{"formula": "AlTaZrC", "sg": "P6̄m2", "xc": "DFT-r2SCAN", "imaginary part of the dielectric constant due to interband transitions at 0.5 eV": 25, "imaginary part of the dielectric constant due to interband transitions at 0.75 eV": 29, "imaginary part of the dielectric constant due to interband transitions at 1 eV": 39, "imaginary part of the dielectric constant due to interband transitions at 1.25 eV": 31, "imaginary part of the dielectric constant due to interband transitions at 1.5 eV": 21, "imaginary part of the dielectric constant due to interband transitions at 2 eV": 15}